First-principles data

1. TaCr2N (space group Cmmm): SevenNet-l3i5 (machine-learned potential) (remark: doubtful: it relaxed to a cell whose proportions differ from the given one's by over 8%) lowest q = 0 optical phonon frequency ν_opt (minus sign if imaginary) -68.49 cm^-1
2. Zn2Y6Ga3Si (space group I4mm): SevenNet-l3i5 (machine-learned potential) lowest q = 0 optical phonon frequency ν_opt (minus sign if imaginary) 66.77 cm^-1
3. monoclinic Ra₂SrWO₆ (space group C2/m, No. 12): PBEsol lowest q = 0 optical phonon frequency ν_opt (minus sign if imaginary) 42.12 cm^-1, direction-averaged optical dielectric constant 4.535, isotropically averaged refractive index n(λ → ∞) 2.130
4. In2Si2O7 (space group C2/m), +1% uniaxial strain along [001]: PET-MAD-S 1.6 (machine-learned potential) lowest q = 0 optical phonon frequency ν_opt (minus sign if imaginary) 107.7 cm^-1
5. trigonal Ge₂Sn₄Se₅Te (space group P3m1, No. 156), -1% biaxial strain in the (11-20) plane: N12 lowest q = 0 optical phonon frequency ν_opt (minus sign if imaginary) 28.07 cm^-1
6. delafossite PdCoO2 (space group R-3m), +1.2% biaxial strain in the (0001) plane: PBEsol lowest q = 0 optical phonon frequency ν_opt (minus sign if imaginary) 161.6 cm^-1
7. Mg2Cd3S3Se2 (space group R3m), -1.5% biaxial strain in the (0001) plane: HSE06 lowest q = 0 optical phonon frequency ν_opt (minus sign if imaginary) 27.78 cm^-1
8. RbCrSe2 (space group I-4m2): r2SCAN lowest q = 0 optical phonon frequency ν_opt (minus sign if imaginary) 73.97 cm^-1
9. rhombohedral RbLaO₂ (space group R3̄m, No. 166): PBEsol lowest q = 0 optical phonon frequency ν_opt (minus sign if imaginary) 62.18 cm^-1, lattice thermal conductivity (κ_xx + κ_yy + κ_zz)/3 at 300 K 4.516 W m-1 K-1, lattice thermal conductivity perpendicular to the c axis at 300 K 5.614 W m-1 K-1, lattice thermal conductivity parallel to c (300 K) 2.320 W m-1 K-1, mean phonon thermal conductivity κ_ph at 300 K, excluding phonon-isotope scattering 4.536 W m-1 K-1
10. CaF2-type nickel disilicide: vdW-DF2 lowest q = 0 optical phonon frequency ν_opt (minus sign if imaginary) 258.6 cm^-1
11. trigonal VNb₃C₂P₂ (space group P3m1, No. 156): PBEsol lowest q = 0 optical phonon frequency ν_opt (minus sign if imaginary) 133.3 cm^-1
12. delta-AuSn (space group P63/mmc), -0.5% uniaxial strain along [11-20]: PET-OMat-S (machine-learned potential) lowest q = 0 optical phonon frequency ν_opt (minus sign if imaginary) 43.65 cm^-1
13. CaZrHf2O7 (space group C2): PBEsol lowest q = 0 optical phonon frequency ν_opt (minus sign if imaginary) 43.76 cm^-1, direction-averaged optical dielectric constant 3.839, isotropically averaged refractive index n(λ → ∞) 1.959
14. La2Br4ICl (space group Amm2), +1.2% shear strain between [010] and [100]: r2SCAN lowest q = 0 optical phonon frequency ν_opt (minus sign if imaginary) 49.27 cm^-1, direction-averaged optical dielectric constant 3.942, isotropically averaged refractive index n(λ → ∞) 1.986
15. orthorhombic TaW₄Mo (space group Cmm2, No. 35): MACE-MPA-0 (machine-learned potential) lowest q = 0 optical phonon frequency ν_opt (minus sign if imaginary) 60.71 cm^-1
16. tetragonal CuZn₂GaTe₄ (space group I4̄2m, No. 121), -1.6% biaxial strain in the (100) plane: PBEsol lowest q = 0 optical phonon frequency ν_opt (minus sign if imaginary) 52.62 cm^-1
17. trigonal LaLuCN₂O₂ (space group P3m1, No. 156): PBEsol lowest q = 0 optical phonon frequency ν_opt (minus sign if imaginary) 91.26 cm^-1, direction-averaged optical dielectric constant 4.308, isotropically averaged refractive index n(λ → ∞) 2.075, optical anisotropy Δn (n_e − n_o) 0.338
18. monoclinic LaIn₂BiTe₄ (space group P2/m, No. 10): LDA lowest q = 0 optical phonon frequency ν_opt (minus sign if imaginary) 18.12 cm^-1
19. monoclinic SrAl₄O₇ (strontium dialuminate) (space group C2/c, No. 15), +1% uniaxial strain along [010]: PBEsol lowest q = 0 optical phonon frequency ν_opt (minus sign if imaginary) 96.81 cm^-1, direction-averaged optical dielectric constant 2.841, isotropically averaged refractive index n(λ → ∞) 1.685 [observed: unstrained SrAl4O7 (C2/c): refractive index = 1.623 (at 589 nm, middle principal value)]
20. monoclinic CsBr₂ (space group C2/m, No. 12): LDA lowest q = 0 optical phonon frequency ν_opt (minus sign if imaginary) 17.51 cm^-1
21. orthorhombic Al₂NP (space group Pmn2₁, No. 31), at 3 GPa: PBEsol lowest q = 0 optical phonon frequency ν_opt (minus sign if imaginary) 72.58 cm^-1, lattice thermal conductivity (κ_xx + κ_yy + κ_zz)/3 at 300 K 27.39 W m-1 K-1, mean phonon thermal conductivity κ_ph at 300 K, excluding phonon-isotope scattering 27.40 W m-1 K-1
22. tetragonal Y₂CuZnP₂O₂ (space group P4̄m2, No. 115), on the lattice of Y2CuZnAs2O2: HSE06 lowest q = 0 optical phonon frequency ν_opt (minus sign if imaginary) 31.74 cm^-1
23. cubic ScRhZn₄ (space group F4̄3m, No. 216), -1.2% uniaxial strain along [001]: r2SCAN lowest q = 0 optical phonon frequency ν_opt (minus sign if imaginary) 97.20 cm^-1
24. orthorhombic ordered Sn₀.₅Si₀.₅O₂ (space group Pnc2, No. 30): PBEsol lowest q = 0 optical phonon frequency ν_opt (minus sign if imaginary) 160.5 cm^-1, direction-averaged optical dielectric constant 4.223, isotropically averaged refractive index n(λ → ∞) 2.055
25. orthorhombic Mn₂Ni₃Au₃ (space group Pmmm, No. 47): HSE06 (remark: doubtful) lowest q = 0 optical phonon frequency ν_opt (minus sign if imaginary) 77.55 cm^-1
26. tetragonal ZnGa₂Se₄ (zinc selenogallate) (space group P4̄2m, No. 111): LDA lowest q = 0 optical phonon frequency ν_opt (minus sign if imaginary) 75.41 cm^-1
27. orthorhombic BaPdPt₂O₆ (space group Cmmm, No. 65), on the lattice of SrPdPt2O6: r2SCAN lowest q = 0 optical phonon frequency ν_opt (minus sign if imaginary) 64.42 cm^-1
28. orthorhombic ordered Mg₀.₂Hg₀.₈Se₀.₂Te₀.₈ (space group Imm2, No. 44), at 1 GPa: GAM lowest q = 0 optical phonon frequency ν_opt (minus sign if imaginary) 11.84 cm^-1
29. CaGa2SiN4 (space group I-42m), at 12 GPa: r²SCAN+D3(BJ) lowest q = 0 optical phonon frequency ν_opt (minus sign if imaginary) 207.2 cm^-1, direction-averaged optical dielectric constant 5.385, isotropically averaged refractive index n(λ → ∞) 2.321, optical anisotropy Δn (n_e − n_o) -0.092
30. tetragonal Mg₄GaSn (space group P4/mmm, No. 123): PET-MAD-S 1.6 (machine-learned potential) lowest q = 0 optical phonon frequency ν_opt (minus sign if imaginary) 97.31 cm^-1
31. cubic AgZnGe (space group F4̄3m, No. 216): vdW-DF3-opt1 lowest q = 0 optical phonon frequency ν_opt (minus sign if imaginary) 118.3 cm^-1
32. cubic Fe₇Mn (space group Im3̄m, No. 229): PBEsol lowest q = 0 optical phonon frequency ν_opt (minus sign if imaginary) 179.3 cm^-1